CaPb [P4/mmm] / LDA / cell volume V (2 atoms) 54.32 Å³
Sn₂Ta₅Hf [P4̄m2] / PBEsol / conventional cell volume (8 atoms) 148.9 Å³